Calculated properties

When Mg2Ge2S3Te3 (Cm, No. 8) is calculated with MACE-MPA-0 (machine-learned potential) (remark: doubtful: it relaxed to a cell whose proportions differ from the given one's by over 8%), the shear modulus (Hill average) is 11.46 GPa, the Young's modulus (Hill average) is 29.81 GPa, the highest zone-centre vibration of the computed cell is 293.6 cm⁻¹, the Poisson's ratio (Hill average) is 0.300, the longitudinal speed of sound in a polycrystal is 3.078 km/s and the transverse speed of sound in a polycrystal is 1.644 km/s.
When Ba4PtLi (C2/m, No. 12) is calculated with PET-OMat-S (machine-learned potential), the shear modulus (Hill average) is 4.31 GPa, the Young's modulus (Hill average) is 11.13 GPa, the Poisson's ratio (Hill average) is 0.290, the longitudinal speed of sound in a polycrystal is 1.897 km/s, the transverse speed of sound in a polycrystal is 1.031 km/s and the elastic Debye temperature is 92.20 K.
When La2Ta2C3 (C2/m, No. 12) is calculated with PET-OMat-S (machine-learned potential), the shear modulus (Hill average) is 72.58 GPa, the Young's modulus (Hill average) is 181.2 GPa, the Poisson's ratio (Hill average) is 0.248, the longitudinal speed of sound in a polycrystal is 4.880 km/s, the transverse speed of sound in a polycrystal is 2.823 km/s and the elastic Debye temperature is 358.6 K.
When HfSb2 (I4/mcm, No. 140) is calculated with MACE-MPA-0 (machine-learned potential), the shear modulus (Hill average) is 43.98 GPa, the Young's modulus (Hill average) is 115.3 GPa, the elastic constant C11 is 178.4 GPa, the elastic constant C12 is 70.70 GPa, the elastic constant C13 is 81.21 GPa and the elastic constant C33 is 112.7 GPa.
We ran r²SCAN on NiAl7 (I4/mmm, No. 139) and found that its shear modulus (Hill average) is 63.23 GPa, its Young's modulus (Hill average) is 158.6 GPa, its elastic constant C11 is 169.3 GPa, its elastic constant C12 is 92.63 GPa, its elastic constant C13 is 60.79 GPa and its elastic constant C33 is 202.3 GPa.
We ran PET-OMAD-S (machine-learned potential) on Nb5Hf (C2/m, No. 12) and found that its shear modulus (Hill average) is 16.63 GPa, its Young's modulus (Hill average) is 47.90 GPa, its Poisson's ratio (Hill average) is 0.440, its longitudinal speed of sound in a polycrystal is 3.969 km/s, its transverse speed of sound in a polycrystal is 1.301 km/s and its elastic Debye temperature is 167.8 K.
When Ti3Ta2NbCu3Ru3 (Cmm2) is calculated with PET-OMat-S (machine-learned potential), the shear modulus (Hill average) is 69.30 GPa, the Young's modulus (Hill average) is 184.8 GPa, the Poisson's ratio (Hill average) is 0.333, the longitudinal speed of sound in a polycrystal is 5.254 km/s, the transverse speed of sound in a polycrystal is 2.627 km/s and the elastic Debye temperature is 355.4 K.
When Sc3HfN4 (Cmmm, No. 65) is calculated with MACE-MPA-0 (machine-learned potential), the shear modulus (Hill average) is 175.0 GPa, the Young's modulus (Hill average) is 414.0 GPa, the Poisson's ratio (Hill average) is 0.183, the longitudinal speed of sound in a polycrystal is 8.204 km/s, the transverse speed of sound in a polycrystal is 5.112 km/s and the elastic Debye temperature is 744.2 K.
We ran PET-MAD-S 1.6 (machine-learned potential) on HgCdSTe (R3m, No. 160) and found that its shear modulus (Hill average) is 14.68 GPa, its Young's modulus (Hill average) is 39.74 GPa, its elastic constant C11 is 68.07 GPa, its elastic constant C12 is 33.59 GPa, its elastic constant C13 is 31.69 GPa and its elastic constant C33 is 78.17 GPa.
When BaSr2S3 (P-3m1, No. 164) is calculated with PBEsol, the shear modulus (Hill average) is 30.97 GPa, the Young's modulus (Hill average) is 77.15 GPa, the elastic constant C11 is 88.55 GPa, the elastic constant C12 is 26.79 GPa and the elastic constant C13 is 35.47 GPa.
We ran PET-OMAD-S (machine-learned potential) on Cu2InAlS4 (I-42m, No. 121) and found that its shear modulus (Hill average) is 27.49 GPa, its Young's modulus (Hill average) is 74.00 GPa, its elastic constant C11 is 103.1 GPa, its elastic constant C12 is 71.85 GPa, its elastic constant C13 is 68.72 GPa and its elastic constant C33 is 97.70 GPa.
When ScTe2 (Immm, No. 71) is calculated with PET-OMAD-S (machine-learned potential), the shear modulus (Hill average) is 28.86 GPa, the Young's modulus (Hill average) is 73.56 GPa, the Poisson's ratio (Hill average) is 0.274, the longitudinal speed of sound in a polycrystal is 3.808 km/s, the transverse speed of sound in a polycrystal is 2.124 km/s and the elastic Debye temperature is 237.8 K.